DFT results

Compound  Symmetry  Functional  Remark  Magnetic moment [μB/formula unit]
VOIBr6  P-1  r2SCAN+D4  -  0.00
YAg2Si2  I4/mmm  r²SCAN  -  0.00
molybdenum rhenium selenide MoReSe4  P-6m2  MS2  -  0.44
lithium metaantimonate  Pnna  r²SCAN  -  0.00
zinc beryllium telluride ZnBe5Te6  P3m1  r²SCAN  -  0.00
mercury zinc chloride HgZn2Cl6  C2/m  r2SCAN+rVV10  -  0.00
YCoNiGa2  I-4m2  r²SCAN  -  0.00
manganese gallium fluoride MnGa2F8  P-1  r2SCAN+rVV10  the magnetic order is undecided  0.00
MnCdAl4O8  F-43m  SCAN  another spin order may be lower  5.00
Rb2Ag(CN)2  P-1  r²SCAN  -  0.00
intermetallic Cs3AuPb4  Pmmn  r²SCAN  -  0.00
gallium nitride Ga3N2  I-4m2  r²SCAN  -  0.00
P2Te4O13  P21/c  r2SCAN+D4  -  0.00
CoZn2In  Pmmm  r²SCAN  -  0.00
NaLaS2  P63mc  r2SCAN+rVV10  -  0.00
thallium iron selenide TlFe2Se2  I4/mmm  r²SCAN  -  6.99
barium lutetium neptunium oxide Ba2LuNpO6  Fm-3m  r²SCAN  -  0.00
Zr3CSb  Cmcm  r²SCAN  -  0.00
intermetallic Y6Ni2Cu  P-62m  r2SCAN+rVV10  -  0.00
intermetallic Cu2Cd2In  P-3m1  r²SCAN  -  0.00
KBa(CO3)F  P-6m2  r2SCAN+rVV10  -  0.00
K2Ti2F4Br3Cl  I4mm  r²SCAN  another spin order may be lower  2.00
Bh-ordered CoPt  -  r²SCAN  -  2.32
actinium tin bromide AcSn2Br7  C2/c  r2SCAN+rVV10  -  0.00
nickel indium oxide Ni3In2O6  C2/m  r²SCAN  -  0.00
zinc oxide Zn3O2  Cmc21  r²SCAN  -  0.00
TaTi2MoP4  Pmm2  r²SCAN  another spin order may be lower  0.88
CuRhTeO6  P-31c  r²SCAN  -  2.00
intermetallic Li2Pt3Ga  P-3m1  r²SCAN  -  0.00
actinium hafnium nitride AcHf2N3  P-3m1  r²SCAN  -  0.00
lead iron iodide PbFe2I6  C2/m  PBEsol+SOC  another spin order may be lower  7.98
UFe4Si4  I4/m  r²SCAN  not the ground state  10.12